Simulation summary

* AuRhTe4 (P2/m): r²SCAN+rVV10 mean Bader basin volume (Au) 23.9 Å³, mean Bader basin volume (Rh) 17.9 Å³, mean Bader basin volume (Te) 29.0 Å³